DFT results

K2LiU2S6 in C2/m was studied in r2SCAN+rVV10, where its unit-cell volume (Z = 2) equals 600.4 Å³. monoclinic Fe₉Ge in C2/m was studied in r²SCAN, where its unit-cell volume equals 236.0 Å³ and its number of atoms in the cell equals 20. tetragonal ordered Sn₀.₅Si₀.₅C in P4̄m2 was studied in MACE-MPA-0 (machine-learned potential), where its unit-cell volume equals 53.16 Å³ and its number of atoms in the cell equals 4. Within GGA-PBEsol, Cu2Ga2Ge in P-3m1 is found to have a unit-cell volume (5 atoms) of 76.76 Å³. monoclinic Al₃Ga₂P₂As₃ in Cm was studied in BLYP, where its unit-cell volume equals 477.1 Å³, its number of atoms in the cell equals 20 and its volume per atom equals 23.85 Å³. tetragonal Pd₃Sc₂Mg in P4/mmm was studied in r²SCAN, where its unit-cell volume equals 103.3 Å³ and its number of atoms in the cell equals 6. Ca6SO2I6 in P-31m was studied in rVV10, where its unit-cell volume (15 atoms) equals 433.1 Å³. Zn4SSeTe2 in P3m1 was studied in Stillinger-Weber (force field), where its unit-cell volume equals 199.4 Å³ and its number of atoms in the cell equals 8.